Calculations on ordered InAs0.5P0.5 (space group I-42d) (at 300 K) with r2SCAN+rVV10 yield a median mean free path of heat-carrying phonons of 830 nm, a median group speed of heat-conducting phonon modes of 2.4 km s⁻¹ and a median lifetime of heat-carrying phonons of 380 ps.
Calculations on Tm2SiO5 (space group P21/c) (at 300 K) with r2SCAN yield a median mean free path of heat-carrying phonons of 37 nm, a median group speed of heat-conducting phonon modes of 2.8 km s⁻¹ and a median lifetime of heat-carrying phonons of 11 ps.
Calculations on stannite Cu2CdSnSe4 (space group I-42m) (at 300 K) with r2SCAN yield a median mean free path of heat-carrying phonons of 230 nm, a median group speed of heat-conducting phonon modes of 2.0 km s⁻¹ and a median lifetime of heat-carrying phonons of 110 ps.
Calculations on LuBiO4 (space group C2/c) (at 300 K) with r2SCAN yield a median mean free path of heat-carrying phonons of 15 nm, a median group speed of heat-conducting phonon modes of 2.4 km s⁻¹ and a median lifetime of heat-carrying phonons of 6.1 ps.
Calculations on Zr3Al4C6 (space group R-3m) (at 300 K) with r2SCAN yield a median mean free path of heat-carrying phonons of 39 nm, a median group speed of heat-conducting phonon modes of 3.7 km s⁻¹ and a median lifetime of heat-carrying phonons of 11 ps.
With r2SCAN+U, we obtain for KBaMnO4 (space group Pnma) (at 300 K) a median mean free path of heat-carrying phonons of 3.6 nm, a median group speed of heat-conducting phonon modes of 2.1 km s⁻¹ and a median lifetime of heat-carrying phonons of 1.9 ps.
With r2SCAN+rVV10, we obtain for MgCdGe2As4 (space group I-4) (at 300 K) a median mean free path of heat-carrying phonons of 210 nm, a median group speed of heat-conducting phonon modes of 2.2 km s⁻¹ and a median lifetime of heat-carrying phonons of 78 ps.
With r2SCAN+U, we obtain for Ti3V2O9 (space group C2/c) (at 300 K) a median mean free path of heat-carrying phonons of 44 nm, a median group speed of heat-conducting phonon modes of 4.2 km s⁻¹ and a median lifetime of heat-carrying phonons of 6.6 ps.
With r2SCAN, we obtain for defect stannite ZnGa2Se4 (at 300 K) a median mean free path of heat-carrying phonons of 94 nm, a median group speed of heat-conducting phonon modes of 2.1 km s⁻¹ and a median lifetime of heat-carrying phonons of 44 ps.
Calculations on La2P3N7 (space group C2/c) (at 600 K) with r2SCAN yield a median mean free path of heat-carrying phonons of 54 nm, a median group speed of heat-conducting phonon modes of 3.7 km s⁻¹ and a median lifetime of heat-carrying phonons of 11 ps.
Calculations on FeAl2Se3S (space group P1) (at 300 K) with r2SCAN yield a median mean free path of heat-carrying phonons of 110 nm, a median group speed of heat-conducting phonon modes of 2.5 km s⁻¹ and a median lifetime of heat-carrying phonons of 38 ps.
With r2SCAN, we obtain for MgGaON (space group Pca21) (at 300 K) a median mean free path of heat-carrying phonons of 180 nm, a median group speed of heat-conducting phonon modes of 3.7 km s⁻¹ and a median lifetime of heat-carrying phonons of 42 ps.
With r2SCAN+rVV10, we obtain for Fe2TaTe3 (space group P2_1/m) (at 600 K) a median mean free path of heat-carrying phonons of 23 nm, a median group speed of heat-conducting phonon modes of 1.6 km s⁻¹ and a median lifetime of heat-carrying phonons of 12 ps.
Calculations on BaP3 (space group C2/m) (at 300 K) with r2SCAN+rVV10 yield a median mean free path of heat-carrying phonons of 40 nm, a median group speed of heat-conducting phonon modes of 2.4 km s⁻¹ and a median lifetime of heat-carrying phonons of 15 ps.
With r2SCAN, we obtain for ordered BaHf0.5Zr0.5N2 (space group P4mm) (at 600 K) a median mean free path of heat-carrying phonons of 4.4 nm, a median group speed of heat-conducting phonon modes of 2.4 km s⁻¹ and a median lifetime of heat-carrying phonons of 2.7 ps.
Calculations on InIrSe3 (space group C2/m) (at 300 K) with r2SCAN yield a median mean free path of heat-carrying phonons of 130 nm, a median group speed of heat-conducting phonon modes of 2.1 km s⁻¹ and a median lifetime of heat-carrying phonons of 56 ps.
With r2SCAN, we obtain for scheelite-type YVO4 (at 600 K) a median mean free path of heat-carrying phonons of 9.6 nm, a median group speed of heat-conducting phonon modes of 3.4 km s⁻¹ and a median lifetime of heat-carrying phonons of 2.5 ps.
With r2SCAN, we obtain for AgZn2GaSe4 (space group I-42m) (at 300 K) a median mean free path of heat-carrying phonons of 69 nm, a median group speed of heat-conducting phonon modes of 2.0 km s⁻¹ and a median lifetime of heat-carrying phonons of 36 ps.
With r2SCAN+U, we obtain for CuNi2(PO4)2 (space group P2_1/c) (at 600 K) a median mean free path of heat-carrying phonons of 24 nm, a median group speed of heat-conducting phonon modes of 3.1 km s⁻¹ and a median lifetime of heat-carrying phonons of 7.1 ps.
Calculations on Gd6MoO12 (space group R-3) (at 600 K) with r2SCAN yield a median mean free path of heat-carrying phonons of 19 nm, a median group speed of heat-conducting phonon modes of 2.7 km s⁻¹ and a median lifetime of heat-carrying phonons of 5.0 ps.
With r2SCAN, we obtain for MgMnHfSe4 (space group Imma) (at 300 K) a median mean free path of heat-carrying phonons of 52 nm, a median group speed of heat-conducting phonon modes of 2.0 km s⁻¹ and a median lifetime of heat-carrying phonons of 23 ps.
Calculations on Cr3Sn2Se8 (space group C2/m) (at 300 K) with r2SCAN yield a median mean free path of heat-carrying phonons of 39 nm, a median group speed of heat-conducting phonon modes of 2.0 km s⁻¹ and a median lifetime of heat-carrying phonons of 18 ps.
With r2SCAN, we obtain for CdSnGeAsP (space group P1) (at 300 K) a median mean free path of heat-carrying phonons of 36 nm, a median group speed of heat-conducting phonon modes of 1.9 km s⁻¹ and a median lifetime of heat-carrying phonons of 18 ps.
Calculations on NiScGaO4 (space group Imma) (at 600 K) with r2SCAN+U yield a median mean free path of heat-carrying phonons of 77 nm, a median group speed of heat-conducting phonon modes of 3.9 km s⁻¹ and a median lifetime of heat-carrying phonons of 17 ps.
Calculations on Ba2Bi2O2Te3 (space group C2/m) (at 600 K) with r2SCAN+rVV10 yield a median mean free path of heat-carrying phonons of 5.9 nm, a median group speed of heat-conducting phonon modes of 1.4 km s⁻¹ and a median lifetime of heat-carrying phonons of 4.5 ps.
With r2SCAN, we obtain for Ba2ZnWO6 (space group Fm-3m) (at 300 K) a median mean free path of heat-carrying phonons of 10 nm, a median group speed of heat-conducting phonon modes of 2.6 km s⁻¹ and a median lifetime of heat-carrying phonons of 5.0 ps.
With r2SCAN+rVV10, we obtain for BaLa2Se4 (space group Cmcm) (at 300 K) a median mean free path of heat-carrying phonons of 6.6 nm, a median group speed of heat-conducting phonon modes of 1.6 km s⁻¹ and a median lifetime of heat-carrying phonons of 4.4 ps.
With r2SCAN+U, we obtain for MnInGaO4 (space group Imma) (at 300 K) a median mean free path of heat-carrying phonons of 170 nm, a median group speed of heat-conducting phonon modes of 3.3 km s⁻¹ and a median lifetime of heat-carrying phonons of 44 ps.
Calculations on BaCu2V2O8 (space group I-42d) (at 600 K) with r2SCAN yield a median mean free path of heat-carrying phonons of 9.0 nm, a median group speed of heat-conducting phonon modes of 2.2 km s⁻¹ and a median lifetime of heat-carrying phonons of 4.5 ps.
With r2SCAN, we obtain for TiTaC2 (space group P4/mmm) (at 600 K) a median mean free path of heat-carrying phonons of 46 nm, a median group speed of heat-conducting phonon modes of 3.3 km s⁻¹ and a median lifetime of heat-carrying phonons of 13 ps.
With r2SCAN, we obtain for CuAlGeSe4 (space group I-4) (at 300 K) a median mean free path of heat-carrying phonons of 120 nm, a median group speed of heat-conducting phonon modes of 2.3 km s⁻¹ and a median lifetime of heat-carrying phonons of 48 ps.
Calculations on SrCa2As2 (space group P-3m1) (at 300 K) with r2SCAN+rVV10 yield a median mean free path of heat-carrying phonons of 26 nm, a median group speed of heat-conducting phonon modes of 2.5 km s⁻¹ and a median lifetime of heat-carrying phonons of 9.1 ps.